{"compound": "Ba2PtSn4Zn3", "space_group": "P-4m2", "method": "r2SCAN", "unscreened plasma energy of the conduction electrons [eV]": 4.49, "lowest principal unscreened plasma frequency [eV]": 2.70, "energy of the lowest-lying plasmon [eV]": 11.36, "solar absorptance of an opaque sample [%]": 39, "daylight transmission at 10 nm thickness [%]": 24, "energy width ΔE of the hyperbolic window [eV]": 0.00}